1. cubic TmTl(100)/cubic ZnAl<sub>2</sub>O<sub>4</sub>(100) interface: r2SCAN+rVV10 shortest distance across the interface 2.12 Å, dipole-induced potential shift at the interface -1.08 eV
2. orthorhombic IrGe(011)/monoclinic Ba<sub>3</sub>As<sub>14</sub>(011) interface: r2SCAN+rVV10 shortest distance across the interface 2.41 Å, dipole-induced potential shift at the interface 0.62 eV
3. Pnma Ni2Si(001) on P41212 TeO2(100): r2SCAN+rVV10 shortest distance across the interface 1.59 Å, dipole-induced potential shift at the interface 0.43 eV
4. cubic Nb<sub>3</sub>Sn(110)/monoclinic Ta<sub>2</sub>O<sub>5</sub>(100) interface: r2SCAN+rVV10 shortest distance across the interface 2.12 Å, dipole-induced potential shift at the interface -0.73 eV
5. Fm-3m Au(111) on R-3m NiBr2(0001): r2SCAN+rVV10 shortest distance across the interface 3.39 Å, dipole-induced potential shift at the interface 0.360 eV
6. orthorhombic NiSi(001)/rhombohedral TiNb<sub>3</sub>O<sub>6</sub>(11-20) interface: r2SCAN+rVV10 shortest distance across the interface 1.69 Å, dipole-induced potential shift at the interface 0.04 eV
7. P6422 TaSi2(0001) on F-43m CdSe(110): r2SCAN+rVV10 shortest distance across the interface 2.39 Å, dipole-induced potential shift at the interface -0.277 eV
8. cubic LaH<sub>2</sub>(110)/cubic AlP(110) interface: r2SCAN+rVV10 shortest distance across the interface 2.58 Å, dipole-induced potential shift at the interface -2.48 eV
9. cubic CuBr(100)/tetragonal Ga<sub>2</sub>AsP(001) [zincblende (100)] interface, coincidence cell 4: r2SCAN+rVV10 minimum film–substrate interatomic distance 2.16 Å
10. cubic Pd(111)/orthorhombic K<sub>2</sub>Se<sub>3</sub>(110) interface, coincidence cell 2: r2SCAN+rVV10 shortest distance across the interface 2.36 Å, dipole-induced potential shift at the interface 1.05 eV
11. cubic Nb<sub>3</sub>Sn(100)/cubic CdO(100) interface: r2SCAN+rVV10 shortest distance across the interface 1.88 Å, dipole-induced potential shift at the interface -0.25 eV
12. cubic Ti<sub>3</sub>AlN(100)/cubic LaAlO<sub>3</sub>(110) interface: r2SCAN+rVV10 shortest distance across the interface 1.80 Å, dipole-induced potential shift at the interface 0.94 eV
13. Fm-3m LaTe(100) on Cc Ga2Se3(010): r2SCAN+rVV10 shortest distance across the interface 2.96 Å, dipole-induced potential shift at the interface -1.45 eV
14. hexagonal Hf(0001)/orthorhombic SrV<sub>2</sub>O<sub>6</sub>(001) interface: r2SCAN+rVV10 shortest distance across the interface 1.98 Å, dipole-induced potential shift at the interface 0.08 eV
15. Pm-3n Nb3Au(111) on R-3m Bi2Te3(0001): r2SCAN+rVV10 shortest distance across the interface 2.86 Å
16. I4/m Ti5Te4(100) on Pm-3m BaSnO3(110): r2SCAN+rVV10 shortest distance across the interface 1.70 Å, dipole-induced potential shift at the interface -1.02 eV